DFT results

| crystal | space group | functional | result |
|---|---|---|---|
| Ce₂Co₃Ga | R3̄m | PBE | volume of the conventional unit cell (hexagonal axes, 18 atoms) 286.6 Å³ |
| K₂MnTe₂ | Ibam | PET-OMat-S (machine-learned potential) | unit cell volume 750.7 Å³; number of formula units Z 4; volume per atom 37.53 Å³ |
| Re₃Ni | Pm3̄m | PBEsol | unit cell volume 54.00 Å³; number of formula units Z 1 |
| CaSi₂P₂O₂ | Fdd2 | r2SCAN | cell volume V 982.2 Å³; number of formula units Z 8 |
| ordered InSe₀.₇₅S₀.₂₅ | P3m1 | PET-MAD-S 1.6+D3(BJ) (machine-learned potential) | volume of the conventional unit cell 227.5 Å³; number of atoms in the cell 8 |
| Sr₂AuAl₇ | P4mm | r2SCAN | cell volume (Z = 1) 216.7 Å³ |
| alpha-Sn | Fd-3m | LAK | unit cell volume 304.6 Å³; number of atoms in the cell 8; volume per atom 38.07 Å³ |
| Ag₃Ni₂F₇ | Imm2 | r2SCAN+U | conventional cell volume 304.6 Å³; number of formula units Z 2 |
| Lu2Si2O7 | C2/m | HSE06 | conventional cell volume (Z = 2) 279.0 Å³ |
| Ag₂TiWO₆ | R3 | PBE | volume of the unit cell (hexagonal axes, Z = 3) 361.1 Å³; volume per atom 12.04 Å³ |
| Be2Ga2O5 | C2221 | r2SCAN | volume of the unit cell (Z = 4) 312.5 Å³ |
| Ta₂Mo₃Co₃ | Amm2 | PBE | unit cell volume (16 atoms) 232.8 Å³ |
| Y(CO₃)(OH) | Fdd2 | r2SCAN | conventional cell volume (Z = 16) 1161 Å³ |
| HfNiBi | F-43m | r2SCAN | unit cell volume 240.0 Å³; number of formula units Z 4 |
| MnFe₂Pt₂Co | P4/mmm | PET-OMat-S (machine-learned potential) | volume of the unit cell (6 atoms) 80.84 Å³; volume per atom 13.47 Å³ |
| ordered Nb₀.₅Ta₀.₅Si | Amm2 | PET-OMAD-S (machine-learned potential) | conventional cell volume (8 atoms) 125.4 Å³ |
| Cs2AgZn(SCN)5 | Pmn21 | r2SCAN+rVV10 | unit-cell volume (38 atoms) 817.4 Å³; volume per atom 21.51 Å³ |
| VS₂ | R3̄m | optB86b-vdW | volume of the unit cell (hexagonal axes, 9 atoms) 154.3 Å³; volume per atom 17.14 Å³ |
| CaLa₂ZrO₆ | R3 | mBEEF | unit-cell volume (hexagonal axes) 456.5 Å³; number of formula units Z 3 |
| Al3As2Sb | I-4m2 | PBEsol | unit-cell volume (12 atoms) 299.4 Å³ |
| Mg3Pd4Hg2 | P-3m1 | PBEsol | unit cell volume (Z = 1) 149.9 Å³ |
| Ca₆Co₃RuO₁₂ | R32 | r2SCAN+U | unit cell volume (hexagonal axes, 66 atoms) 749.1 Å³; volume per atom 11.35 Å³ |
| KLiCu₂Br₄ | I222 | HSE06 | unit cell volume 471.3 Å³; number of atoms in the cell 16 |
| TiCu₂Al | P4/mmm | PBEsol | volume of the unit cell (Z = 1) 53.43 Å³; volume per atom 13.36 Å³ |